Computed values

Crystal & Symmetry & Functional & Fermi-level density of states [per eV per atom] \\
\hline
La$_3$MgAg$_4$ & P4/mmm, tetragonal & r2SCAN & 0.81 \\
Ba$_3$Sn$_{13}$ & Amm2, orthorhombic & r2SCAN & 0.47 \\
Rh3CuGa2 & P-3m1 & r2SCAN & 0.44 \\
Mg$_2$Ir$_2$Al$_3$ & C2/m, monoclinic & r2SCAN & 0.38 \\
Pd5AuSe8 & F-43m & r2SCAN & 0.50 \\
FeIr$_2$Pt & I$\bar{4}$m2, tetragonal & r2SCAN & 0.62 \\
MgIn & I4$_1$/amd, tetragonal & r2SCAN & 0.38 \\
ScRuGe & P$\bar{6}$2m, hexagonal & r2SCAN & 0.28 \\
Ca$_5$Ni$_4$ & C2/m, monoclinic & r2SCAN & 0.48 \\
ScMgCuAg & F-43m & r2SCAN & 0.59 \\
Sc2Cu3Zn & P63/mmc & r2SCAN & 0.64 \\
La$_3$Ag$_2$Zn$_2$Si$_4$ & Immm, orthorhombic & r2SCAN & 0.41 \\
MnRu2 & Cmcm & r2SCAN & 0.82 \\
MgIn$_6$Sn & P4/mmm, tetragonal & r2SCAN & 0.47 \\
Ti$_4$AsSe$_5$ & C2/m, monoclinic & r2SCAN & 0.56 \\
Zr$_4$MnIr$_3$ & I4/mmm, tetragonal & r2SCAN & 0.85 \\
BaAuSn2 & C2/c & r2SCAN & 0.36 \\
Zr2Cu3 & P4/nmm & r2SCAN & 0.34 \\
Ba2Ag2Au & C2/m & r2SCAN & 0.58 \\
Zr$_3$Ti$_2$In$_3$ & P6$_3$/mcm, hexagonal & r2SCAN & 0.63 \\
La$_2$Ag$_3$ & Fdd2, orthorhombic & r2SCAN & 1.04 \\
D024 HfPd$_3$ & P6$_3$/mmc, hexagonal & r2SCAN & 0.15 \\
La$_8$CoIrPt$_2$ & P2/m, monoclinic & r2SCAN & 0.70 \\
Rb5Ce2Br12 & C2/m & r²SCAN+U & 0.48 \\